Simulation summary

monoclinic La4B2CI5 in C2/m | r2SCAN+rVV10 | nearest neighbours (C–C): 1.39 Å | nearest neighbours (B–B): 1.58 Å | nearest neighbours (La–C): 2.31 Å | nearest neighbours (La–B): 2.66 Å | nearest neighbours (La–I): 3.23 Å
PuB6 in Pm-3m | DFT-r2SCAN | sizes of spin moments (with spin-orbit coupling, Pu): 4.89 μB
tetragonal YAgHg2F8 (yttrium silver mercury fluoride) in I422 | DFT-r2SCAN | volume: 14.3 Å³ per atom
YBi2InO6 in P21/c | DFT-r2SCAN | mean phonon frequency (Y): 186 cm-1 | mean phonon frequency (Bi): 105 cm-1 | mean phonon frequency (In): 168 cm-1 | mean phonon frequency (O): 355 cm-1
tetragonal Nb2CoB2 (niobium cobalt boride) in P4/mbm | DFT-r2SCAN | plasma frequency: 3.68 eV | rms Fermi velocity: 4.39 ×10⁵ m/s | resistivity times mean free path: 17.1 ×10⁻¹⁶ Ω m² | lowest plasma frequency: 3.28 eV | highest plasma frequency: 4.37 eV | resistivity times mean free path along best axis: 12.6 ×10⁻¹⁶ Ω m²
rhombohedral Ti3V10O16 (titanium vanadium oxide) in R-3m | r2SCANh | theoretical least direct gap: 1.42 eV | density: 4.92 g/cm³ | energy above competing phases: 4 meV/atom
orthorhombic SrSn2Se4 (strontium tin selenide) in Fdd2 | optB88-vdW | theoretical least direct gap: 1.04 eV
triclinic Sr6V9O2S22 in P-1 | r2SCAN+SOC | spin magnetisation: 0.16 T
Sr2Os4GeP3 in Amm2, at 3 GPa | DFT-r2SCAN | density of states within about 0.2 eV of the Fermi level: 0.352 states/eV per atom
orthorhombic Rb2Ga2O(OH)6 in Aea2 | DFT-r2SCAN | electrons per atom (filled shells, Rb 4p): 6.0 | band centre from the valence band top (filled shells, Rb 4p): -8.23 eV | electrons per atom (filled shells, Ga 4s): 0.5 | band centre from the valence band top (filled shells, Ga 4s): -5.29 eV | electrons per atom (filled shells, Ga 4p): 0.8 | band centre from the valence band top (filled shells, Ga 4p): -2.96 eV
monoclinic Tl2AgNp3S8 (thallium silver neptunium sulfide) in Cm | r2SCAN+rVV10 shifted to the HSE06 gap | theoretical onset above band gap: 0.05 eV | onset of direct absorption at 10 per μm: 0.65 eV | direct absorption at 589 nm: 16 per μm | efficiency of an ideal solar cell 0.5 μm thick by direct absorption: 18.5 %
monoclinic intermetallic Ag2Au4Sn3 in C2/m | DFT-r2SCAN | states at the Fermi level: 0.32 per eV per atom
orthorhombic ZrTaC (zirconium tantalum carbide) in Pmmn | DFT-r2SCAN | mean interband ε2 from 800 to 2500 nm: 26
Ta2RhAu in Pmmm | DFT-r2SCAN | unscreened plasma energy of free electrons: 6.18 eV | least unscreened plasma energy over polarisations: 5.91 eV | lowest plasmon: 14.19 eV | plasmonic quality −ε1/ε2 at 633 nm: 0.24 | sunlight absorbed by an opaque piece: 37 % | daylight through a 10 nm film: 20 %
tetragonal ZnCN2 in I-42d, point defect P_N, in equilibrium with the phases into which the crystal would decompose | r2SCAN with HSE06 band edges (remark: further charges may be stable) | formation energy with Fermi level at valence band top (charge +1): 2.78 eV | formation energy with Fermi level at valence band top (charge 0): 3.80 eV
tetragonal La4PTe3 in I4/mmm | r2SCAN+rVV10 | absorption of a small sphere in water (400 to 700 nm): 11 μm²/μm³ | absorption of a small sphere in water (700 to 1350 nm): 24 μm²/μm³
monoclinic BaGaNbO5 (barium gallium niobium oxide) in C2/c, conduction electrons | r2SCAN+SOC | highest power factor over relaxation time (300 K): 13 ×10¹⁰ W/(m K² s) | highest power factor over relaxation time (600 K): 30 ×10¹⁰ W/(m K² s) | highest power factor over relaxation time (900 K): 46 ×10¹⁰ W/(m K² s)
CuGa3As2Se2 in P-4m2, Si on Ga's site, site 1d at 0 0 0.5 | DD-RSH-CAM | transition level above valence band (+1/0): 1.29 eV | transition level below conduction band (+1/0): 0.00 eV
V3WSi2 in Fmm2 | DFT-PBEsol | lowest optical phonon at the zone centre (negative if imaginary): 125.1 cm⁻¹ | electron-phonon coupling constant λ: 0.822 | electrons' mean free path at 300 K: 1.972 nm
tetragonal intermetallic TaNbPb in P4/nmm | DFT-r2SCAN | volume: 21.3 Å³ per atom
tetragonal intermetallic Y2Rh3PtGa4 in P-4m2 | DFT-r2SCAN | wavelength (dip in reflectance): 570 nm | reflectance (dip in reflectance): 49 %
LiPdSb in P63/mmc | Eliashberg theory (on r2SCAN's linear response, with PBEsol's spin-orbit correction) | coherence length without defects in r2SCAN, with any correction for spin-orbit coupling: 213 nm | product of λ and the phonons' mean square energy in r2SCAN, with any correction for spin-orbit coupling: 99 meV² | logarithmic mean energy of the phonons that couple: 7.4 meV
Sr3Mg7Ag2 in R-3m | DFT-r2SCAN | shear modulus: 16.9 GPa | Young's modulus: 43.1 GPa | Poisson ratio: 0.28 | density: 3.22 g/cm³ | hydrostatic bulk modulus: 32.1 GPa | universal anisotropy index: 0.08
KAgBr2 in P4/nmm | MACE-MPA-0+D3(BJ) (machine-learned potential) | elastic constant C11: -22.75 GPa | elastic constant C12: 60.70 GPa | elastic constant C13: 10.70 GPa | elastic constant C33: 38.04 GPa | elastic constant C44: -1.82 GPa